compound, space group, method, result, observed
molybdenum phosphide, #194, DFT-PBEsol, mass density 7.46 g/cm3; N(E_F) 0.43 per eV per atom, MoP (P-6m2): density = 7.2 g/cm³ (X-ray)
AgBiI4, Imma, DFT-PBE, mass density 5.36 g/cm3; formation energy ΔE_cp relative to the most competing phases 39 meV/atom; E_coh 2.09 eV/atom, -
K3Ni(CN)3, #176, DFT-r2SCAN, mass density 1.93 g/cm3; formation energy ΔE_cp relative to the most competing phases 42 meV/atom; E_coh 4.85 eV/atom, -
ordered Hf0.5Zr0.5N, #166, DFT-r2SCAN, mass density 10.45 g/cm3; N(E_F) 0.31 per eV per atom, -
Ni3ZnInS2, #166, DFT-r2SCAN, mass density 6.56 g/cm3; formation energy ΔE_cp relative to the most competing phases 112 meV/atom; E_coh 3.80 eV/atom; N(E_F) 0.38 per eV per atom, -
cadmium hafnate, #63, DFT-PBE, mass density 8.89 g/cm3; formation energy ΔE_cp relative to the most competing phases 113 meV/atom; E_coh 5.67 eV/atom, -
sodium tetrafluoroaluminate, #63, DFT-r2SCAN, mass density 2.95 g/cm3; formation energy ΔE_cp relative to the most competing phases 2 meV/atom; E_coh 4.98 eV/atom, -
lithium orthoborate, #160, DFT-PBE, mass density 2.09 g/cm3; formation energy ΔE_cp relative to the most competing phases 28 meV/atom; E_coh 5.15 eV/atom, -
Al3AsO6, P-3, r2SCAN+rVV10, mass density 4.03 g/cm3; formation energy ΔE_cp relative to the most competing phases 16 meV/atom; E_coh 5.98 eV/atom, -
BeZrSi, #194, DFT-PBEsol, mass density 4.983 g/cm3; average nearest-neighbour interatomic distance 2.362 Å; a 3.718 Å; lattice parameter c 7.143 Å; average Zr-site bond length (12 nearest neighbors) 2.792 Å, "density = 4.95 g/cm³ (filled NiAs type, X-ray diffraction), a = 3.71, c = 7.19 Å (filled NiAs type, X-ray diffraction)"
Sr2NiIrO6, #12, DFT-r2SCAN, mass density 7.19 g/cm3; E_coh 5.17 eV/atom, -
vacancy-ordered double perovskite rubidium hexabromopalladate, -, r2SCAN+rVV10, mass density 4.59 g/cm3; formation energy ΔE_cp relative to the most competing phases -82 meV/atom; E_coh 2.82 eV/atom, -
BaTaNF4, #75, DFT-r2SCAN, mass density 5.97 g/cm3; E_coh 5.78 eV/atom, -
AuAg2Ga, #187, DFT-PBEsol, mass density 12.09 g/cm3; average nearest-neighbour interatomic distance 2.787 Å; a 2.903 Å; lattice parameter c 9.083 Å; average Ga-site bond length (12 nearest neighbors) 2.827 Å, -
AlB2-type lutetium disilicide, -, DFT-r2SCAN, mass density 7.14 g/cm3; formation energy ΔE_cp relative to the most competing phases 138 meV/atom; E_coh 4.98 eV/atom; N(E_F) 0.59 per eV per atom, LuSi2 (phase not stated): density = 7.8 g/cm³ (X-ray)
CaEuBeO3, #12, DFT-r2SCAN, mass density 5.29 g/cm3; formation energy ΔE_cp relative to the most competing phases 113 meV/atom; E_coh 5.73 eV/atom, -
ThV2O6, #123, DFT-r2SCAN, mass density 6.57 g/cm3; formation energy ΔE_cp relative to the most competing phases 69 meV/atom; E_coh 6.68 eV/atom; N(E_F) 0.47 per eV per atom, -
SrSc2S4, #62, DFT-r2SCAN, mass density 3.34 g/cm3; formation energy ΔE_cp relative to the most competing phases -39 meV/atom; E_coh 5.41 eV/atom, -
Te3SeO8, #4, r2SCAN+rVV10, mass density 5.72 g/cm3; formation energy ΔE_cp relative to the most competing phases 16 meV/atom; E_coh 3.78 eV/atom, -
rutile ruthenium(IV) oxide, -, DFT-PBEsol, mass density 7.17 g/cm3; N(E_F) 0.57 per eV per atom, "density = 6970 kg/m³ (tetragonal, 298 K)"
CaPb, Pm-3m, DFT-PBE, mass density 6.65 g/cm3; formation energy ΔE_cp relative to the most competing phases 8 meV/atom; E_coh 2.94 eV/atom; N(E_F) 0.51 per eV per atom, -
MoGa2, I4/mmm, DFT-r2SCAN, mass density 8.56 g/cm3; E_coh 3.68 eV/atom; N(E_F) 0.68 per eV per atom, -
NaMgSb, #216, DFT-r2SCAN, mass density 3.37 g/cm3; formation energy ΔE_cp relative to the most competing phases 69 meV/atom; E_coh 2.37 eV/atom, -
Na4CuNiS4, I222, DFT-r2SCAN, mass density 2.87 g/cm3; formation energy ΔE_cp relative to the most competing phases 24 meV/atom; E_coh 3.39 eV/atom, -
NaCo2F6, #1, r2SCAN+U, mass density 3.75 g/cm3; formation energy ΔE_cp relative to the most competing phases 39 meV/atom, -
Cs2Be2O3, #42, r2SCAN+rVV10, mass density 3.94 g/cm3; E_coh 4.83 eV/atom, -
manganese thiochromite, #74, DFT-r2SCAN, mass density 3.89 g/cm3; formation energy ΔE_cp relative to the most competing phases 68 meV/atom; E_coh 4.19 eV/atom; N(E_F) 0.01 per eV per atom, -
Rb3BiO4, #13, DFT-PBE, mass density 5.38 g/cm3; formation energy ΔE_cp relative to the most competing phases 57 meV/atom; E_coh 3.36 eV/atom, -
ZnIn2SnN4, #7, DFT-r2SCAN, mass density 6.73 g/cm3; formation energy ΔE_cp relative to the most competing phases 4 meV/atom; E_coh 3.68 eV/atom, -
InPaO4, R-3m, DFT-r2SCAN, mass density 9.04 g/cm3; E_coh 6.31 eV/atom, -
Zr2AuH2, #139, DFT-r2SCAN, mass density 9.39 g/cm3; E_coh 4.47 eV/atom; N(E_F) 0.59 per eV per atom, -
C14 MoBe2, #194, DFT-r2SCAN, mass density 6.09 g/cm3; formation energy ΔE_cp relative to the most competing phases -108 meV/atom; E_coh 4.74 eV/atom; N(E_F) 0.32 per eV per atom, density = 6.058 g/cm³ (X-ray density)